DFT results

Ge1 Na2 O3 (Cmc21)
functional: derived from HSE06, and from the study of self-trapping (r2SCAN, with the carrier's self-interaction removed), with any spin-orbit correction
computed separation of the self-trapped hole level from the CBM (any SOC correction included in the gap): 2.91 eV